We ran r2SCAN+rVV10 on Se8V3W (space group Cm) (at 300 kelvin) and found that its lattice thermal conductivity (a) is 2.1 W/(m K), its lattice thermal conductivity (b) is 31 W/(m K) and its lattice thermal conductivity (c) is 17 W/(m K).

We ran r²SCAN on olivine-type GdGeNaO4 (at 600 kelvin) and found that its lattice thermal conductivity (a) is 1.8 W/(m K), its lattice thermal conductivity (b) is 2.5 W/(m K) and its lattice thermal conductivity (c) is 1.9 W/(m K).

We ran r²SCAN on Er2Cu(SO4)2(TeO3)2 (space group P-1) (at 600 K) and found that its lattice thermal conductivity is 1.3 W/(m K), its isotopically pure lattice thermal conductivity is 1.3 W/(m K), its lattice thermal conductivity in 100 nm grains is 1.2 W/(m K), its lattice thermal diffusivity is 0.46 mm²/s, its isochoric heat capacity is 2.81 MJ/(m³ K) and its heat capacity weighted anharmonic linewidth percent of frequency is 5.9.

When ordered Sr0.75Ca0.25S (space group Cmmm) (at 600 kelvin) is calculated with r2SCAN+rVV10, the lattice thermal conductivity (a) is 4.0 W/(m K), the lattice thermal conductivity (b) is 3.7 W/(m K) and the lattice thermal conductivity (c) is 4.8 W/(m K).